Simulation summary

According to Boltzmann equation in r2SCAN, with Se's mass set to 27, Y$_3$GaSe$_2$ [C2/m] (temperature: 300, grain: 20, mass of: Se, mass: 27.0) has a mean width of the phonons, as a share of their frequency, at 300 K by the Boltzmann equation in r2SCAN, with one element's mass changed of 0.69 %, a share of the heat-carrying phonons' scattering that is by four-phonon collisions at 300 K by the Boltzmann equation in r2SCAN, with one element's mass changed of 5.7 % and a free path beyond which half of the heat is carried at 300 K by the Boltzmann equation in r2SCAN, with one element's mass changed of 61.2 nm.